1. Y2NiSn (P2_1/m, #11): r2SCAN meta-GGA N(EF) with SOC 0.36 per eV per atom
2. Y2Au8Ga (Immm, #71): r2SCAN meta-GGA N(EF) with SOC 0.32 per eV per atom
3. Hf2Pt3Zn2 (C2/m): r2SCAN meta-GGA N(EF) with SOC 0.32 per eV per atom, cohesive energy per atom with spin-orbit coupling (SOC) 5.21 eV/atom
4. AgAuZn14 (Amm2): r2SCAN meta-GGA N(EF) with SOC 0.19 per eV per atom